First-principles data

We ran hybrid DFT (HSE06) on a sodium dopant on a zirconium site (Na_Zr) in ZrIr5P [P4/mmm, #123] (1 in every 4 substituted) and found that its density of electronic states g(E) within roughly 0.4 eV on either side of the Fermi level is 0.405 states/eV per atom.